{"compound": "ordered ZnSn0.5Si0.5As2", "space_group": "#82", "system": "point defect Sb_Sn", "method": "r2SCAN with HSE06 band edges", "transition level above valence band (+1/0) [eV]": 1.05, "transition level below conduction band (+1/0) [eV]": 0.31}
{"compound": "tetragonal WSrO4", "system": "point defect H_i", "method": "r2SCAN with HSE06 band edges", "transition level above valence band (+1/-1) [eV]": 4.20, "transition level below conduction band (+1/-1) [eV]": 1.84}
{"compound": "PdSO4", "space_group": "C2/c", "system": "interstitial Pd", "method": "r2SCAN with HSE06 band edges", "transition level above valence band (+1/0) [eV]": 1.84, "transition level below conduction band (+1/0) [eV]": 1.31, "transition level above valence band (0/-1) [eV]": 2.31, "transition level below conduction band (0/-1) [eV]": 0.84}
{"compound": "TaMg2N3", "space_group": "#12", "system": "point defect Ti_Ta", "method": "HSE06", "transition level above valence band (0/-1) [eV]": 0.00, "transition level below conduction band (0/-1) [eV]": 2.13}
{"compound": "Zn4Se3S", "space_group": "P-43m", "system": "Li on Zn's site", "method": "DD-RSH-CAM", "remark": "further charges may be stable", "transition level above valence band (+1/-1) [eV]": 0.34, "transition level below conduction band (+1/-1) [eV]": 2.87}
{"compound": "Sc2CaS4", "space_group": "#62", "system": "point defect Ca_i", "method": "HSE06", "remark": "further charges may be stable", "transition level above valence band (+2/+1) [eV]": 2.17, "transition level below conduction band (+2/+1) [eV]": 0.10, "transition level above valence band (+1/0) [eV]": 2.24, "transition level below conduction band (+1/0) [eV]": 0.03}
{"compound": "fergusonite NbLaO4", "system": "point defect N_O, crystallographic site 8f, atomic coordinates (0.24, 0.47, 0.18)", "method": "HSE06", "transition level above valence band (+3/+2) [eV]": 1.12, "transition level below conduction band (+3/+2) [eV]": 4.25}
{"compound": "WAcTmO6", "space_group": "#149", "system": "point defect Tm_W", "method": "r2SCAN with HSE06 band edges", "remark": "4f levels left out", "transition level above valence band (0/-1) [eV]": 1.00, "transition level below conduction band (0/-1) [eV]": 3.68, "transition level above valence band (-1/-2) [eV]": 1.65, "transition level below conduction band (-1/-2) [eV]": 3.03, "transition level above valence band (-2/-3) [eV]": 1.71, "transition level below conduction band (-2/-3) [eV]": 2.97}
{"compound": "zincblende ZnSe", "space_group": "#216", "system": "point defect Se_Zn", "method": "HSE06", "transition level above valence band (+2/+1) [eV]": 0.27, "transition level below conduction band (+2/+1) [eV]": 2.15, "transition level above valence band (+1/0) [eV]": 0.64, "transition level below conduction band (+1/0) [eV]": 1.77, "transition level above valence band (0/-1) [eV]": 1.89, "transition level below conduction band (0/-1) [eV]": 0.52}
{"compound": "amorphous Ta2O5", "system": "O vacancy, mean over sites", "method": "r2SCAN", "remark": "the same calculation in HSE06 failed its lab check; a learned potential made the glass", "transition level above valence band (0/-2) [eV]": 3.82}
{"compound": "luzonite Ga0.75Al0.25As", "space_group": "#215", "system": "point defect V_As", "method": "HSE06", "remark": "further charges may be stable", "transition level above valence band (+3/+1) [eV]": 0.21, "transition level below conduction band (+3/+1) [eV]": 1.45, "transition level above valence band (+1/-1) [eV]": 0.90, "transition level below conduction band (+1/-1) [eV]": 0.76, "transition level above valence band (-1/-3) [eV]": 1.51, "transition level below conduction band (-1/-3) [eV]": 0.15}
{"compound": "K4GeSe4", "space_group": "P-43n", "system": "F on Se's site, site 24i at 0.1 0.35 0.61", "method": "HSE06", "transition level above valence band (+1/-1) [eV]": 2.02, "transition level below conduction band (+1/-1) [eV]": 1.22}
{"compound": "Sr3GeO5", "space_group": "#130", "system": "point defect Li_Sr, crystallographic site 8f, atomic coordinates (0.06, 0.94, 0.25)", "method": "r2SCAN with HSE06 band edges", "remark": "further charges may be stable", "transition level above valence band (0/-1) [eV]": 1.32, "transition level below conduction band (0/-1) [eV]": 3.31}
{"compound": "AgVO3·H2O", "space_group": "Pnma", "system": "Sr on Ag's site", "method": "r2SCAN+rVV10 with HSE06 band edges", "transition level above valence band (+1/0) [eV]": 2.25, "transition level below conduction band (+1/0) [eV]": 1.08, "transition level above valence band (0/-1) [eV]": 2.84, "transition level below conduction band (0/-1) [eV]": 0.50}
{"compound": "Sn2PaK3S6", "space_group": "#12", "system": "point defect V_Sn", "method": "r2SCAN+rVV10 with HSE06 band edges", "transition level above valence band (0/-2) [eV]": 0.38, "transition level below conduction band (0/-2) [eV]": 1.68}
{"compound": "orthorhombic W3Sc2O12", "system": "point defect Mg_Sc", "method": "HSE06", "transition level above valence band (+1/-1) [eV]": 0.91, "transition level below conduction band (+1/-1) [eV]": 4.83}